r2SCAN meta-GGA gives Sc2MgCo2 in P4/m a field gradient Vzz (Sc) of 2.62 ×10²¹ V/m², a field gradient's asymmetry (Sc) of 0.40, a quadrupole coupling size (Sc) of 13.9 MHz, a highest NQR line (Sc) of 2.93 MHz, a field gradient Vzz (Co) of -2.36 ×10²¹ V/m² and a field gradient's asymmetry (Co) of 0.25.
GGA-PBEsol predicts that the (0001) surface of Co2Se3 in R-3c (5.2 Å film) has a density of states within about 0.4 eV of the Fermi level of 0.895 states/eV per atom, a spin polarisation near the Fermi level of 7.94 % and a largest spin moment on one atom of 1.455 μB.
r2SCAN+rVV10 predicts that K3Y3US8 (potassium yttrium uranium sulfide) in R-3m, #166 has an energy of formation of -2.1 eV per atom.
r2SCAN meta-GGA predicts that LaRhCu in Imma has an interband ε2 (3 eV) of 19 and an interband ε2 (5 eV) of 8.9.